When the nickel tin boride Ni12SnB5 (space group No. 71) is calculated with DFT-r2SCAN, the plasma frequency is 2.79 eV, the root mean square (RMS) electron velocity on the Fermi surface is 2.34 ×10⁵ m/s, the resistivity–mean free path product (ρλ) is 15.9 ×10⁻¹⁶ Ω m², the smallest principal plasma frequency is 2.53 eV, the plasma frequency along the direction where it is highest is 3.14 eV and the ρλ along the most favorable axis is 13.0 ×10⁻¹⁶ Ω m². When Sc2RhIn8 intermetallic (space group No. 123) is calculated with DFT-r2SCAN, the plasma frequency is 4.54 eV, the root mean square (RMS) electron velocity on the Fermi surface is 7.14 ×10⁵ m/s, the resistivity–mean free path product (ρλ) is 18.0 ×10⁻¹⁶ Ω m², the smallest principal plasma frequency is 3.53 eV, the plasma frequency along the direction where it is highest is 4.96 eV and the ρλ along the most favorable axis is 15.4 ×10⁻¹⁶ Ω m². When EuCdP2O7 (space group P-1) is calculated with DFT-r2SCAN, the plasma frequency is 0.72 eV, the root mean square (RMS) electron velocity on the Fermi surface is 1.22 ×10⁵ m/s, the resistivity–mean free path product (ρλ) is 278 ×10⁻¹⁶ Ω m², the smallest principal plasma frequency is 0.65 eV, the plasma frequency along the direction where it is highest is 0.76 eV and the ρλ along the most favorable axis is 250 ×10⁻¹⁶ Ω m². We ran DFT-r2SCAN on Ca5Rh2Ag2 intermetallic (space group No. 64) and found that its plasma frequency is 2.40 eV, its root mean square (RMS) electron velocity on the Fermi surface is 3.37 ×10⁵ m/s, its resistivity–mean free path product (ρλ) is 30.9 ×10⁻¹⁶ Ω m², its smallest principal plasma frequency is 2.29 eV, its plasma frequency along the direction where it is highest is 2.54 eV and its ρλ along the most favorable axis is 28.2 ×10⁻¹⁶ Ω m². When the calcium platinum silicide Ca2Pt2Si (space group No. 43) is calculated with DFT-r2SCAN, the plasma frequency is 2.79 eV, the root mean square (RMS) electron velocity on the Fermi surface is 4.27 ×10⁵ m/s, the resistivity–mean free path product (ρλ) is 30.2 ×10⁻¹⁶ Ω m², the smallest principal plasma frequency is 1.54 eV, the plasma frequency along the direction where it is highest is 3.86 eV and the ρλ along the most favorable axis is 18.0 ×10⁻¹⁶ Ω m². When Ti4ZnSn intermetallic (space group No. 59) is calculated with DFT-r2SCAN, the plasma frequency is 1.54 eV, the root mean square (RMS) electron velocity on the Fermi surface is 2.03 ×10⁵ m/s, the resistivity–mean free path product (ρλ) is 44.3 ×10⁻¹⁶ Ω m², the smallest principal plasma frequency is 1.13 eV, the plasma frequency along the direction where it is highest is 1.80 eV and the ρλ along the most favorable axis is 32.5 ×10⁻¹⁶ Ω m². We ran DFT-r2SCAN on PtCuAu (space group I4mm) and found that its plasma frequency is 7.07 eV, its root mean square (RMS) electron velocity on the Fermi surface is 8.59 ×10⁵ m/s, its resistivity–mean free path product (ρλ) is 8.62 ×10⁻¹⁶ Ω m², its smallest principal plasma frequency is 6.71 eV, its plasma frequency along the direction where it is highest is 7.25 eV and its ρλ along the most favorable axis is 7.84 ×10⁻¹⁶ Ω m². When ordered AuIn0.5Ga0.5 (space group No. 12) is calculated with DFT-r2SCAN, the plasma frequency is 8.42 eV, the root mean square (RMS) electron velocity on the Fermi surface is 13.1 ×10⁵ m/s, the resistivity–mean free path product (ρλ) is 9.50 ×10⁻¹⁶ Ω m², the smallest principal plasma frequency is 7.94 eV, the plasma frequency along the direction where it is highest is 8.78 eV and the ρλ along the most favorable axis is 8.94 ×10⁻¹⁶ Ω m².